First-principles data

Cs3TlNi2F9 (P-3m1) by HSE06 hybrid DFT → theoretical bandgap energy 1.02 eV
TiBiAsO5 (P-1, No. 2) by HSE06 hybrid DFT → theoretical bandgap energy 3.40 eV
Sc3Te4 (C2/m) by DFT-LDA → theoretical bandgap energy 0.00 eV
BiCaSrI (R3m, No. 160) by HSE06 hybrid DFT → theoretical bandgap energy 1.65 eV